TaRu3Ge2 [#123]
functional: PBEsol
lowest optical phonon frequency at Γ (imaginary shown as negative): 85.22 1/cm

InGa3AlSb5 [#160], +2% biaxial strain in the (0001) plane, other dimensions held
functional: GAM
lowest optical phonon frequency at Γ (imaginary shown as negative): 31.03 1/cm

AuCd-type MoIr, -3% uniaxial strain along [001], other dimensions held
functional: HSE06
lowest optical phonon frequency at Γ (imaginary shown as negative): -48.61 1/cm

aluminum antimonate [#14], on the lattice of ScSbO4
functional: r²SCAN
lowest optical phonon frequency at Γ (imaginary shown as negative): 131.7 1/cm
mean high-frequency relative permittivity: 4.176
direction-averaged n(0): 2.044